{"formula": "Tl2Ce2USe6", "sg": "C2/m", "xc": "r²SCAN+rVV10", "electron effective mass at 2° from the a axis [mₑ]": 34}
{"formula": "Rb3Ag2F9", "sg": "P-3m1, trigonal", "xc": "DFT-r2SCAN", "electron effective mass in the ab plane [mₑ]": 1.6, "electron effective mass along c [mₑ]": 14}
{"formula": "NaIrH2Cl8", "sg": "C2/m", "xc": "r²SCAN+rVV10", "conduction-band effective mass along the bc-plane normal [mₑ]": 12, "electron effective mass along the b axis [mₑ]": 13}
{"formula": "Cs2LiIrH6", "sg": "P-3m1, trigonal", "xc": "DFT-r2SCAN", "electron effective mass in the ab plane [mₑ]": 0.88, "electron effective mass along c [mₑ]": 0.73}
{"formula": "Rb2CuBrF6", "sg": "I4/mmm, tetragonal", "xc": "DFT-r2SCAN", "electron effective mass in the ab plane [mₑ]": 0.82}
{"formula": "HfSbH", "sg": "P-6m2, hexagonal", "xc": "DFT-r2SCAN", "electron effective mass in the ab plane [mₑ]": 0.47, "electron effective mass along c [mₑ]": 0.49}
{"formula": "MnVO4·H2O", "sg": "C2/c", "xc": "r²SCAN+U", "electron effective mass along the b axis [mₑ]": 0.95, "me* at 3° from c [mₑ]": 1.2, "me* at 3° from the (100) plane normal [mₑ]": 14}
{"formula": "AgBr3", "sg": "R-3m", "xc": "r²SCAN+rVV10", "electron effective mass in the ab plane [mₑ]": 0.74, "electron effective mass along c [mₑ]": 0.13}
{"formula": "Na3TlRh2O6", "sg": "C2/m, monoclinic", "xc": "DFT-r2SCAN", "me* (3° from c*) [mₑ]": 0.58, "electron mass transverse to that direction [mₑ]": 0.53}
{"formula": "AgZn2InTe4", "sg": "I-42m, tetragonal", "xc": "r²SCAN+rVV10", "electron effective mass in the ab plane [mₑ]": 0.10, "electron effective mass along c [mₑ]": 0.11}
{"formula": "AgAuAl2O4", "sg": "P-6m2", "xc": "DFT-r2SCAN", "electron effective mass in the ab plane [mₑ]": 1.2, "electron effective mass along c [mₑ]": 0.29}
{"formula": "TlSrCl3", "sg": "Cmcm, orthorhombic", "xc": "r²SCAN+rVV10", "electron effective mass along the b axis [mₑ]": 0.54, "a-axis electron effective mass [mₑ]": 0.56, "electron effective mass along c [mₑ]": 0.62}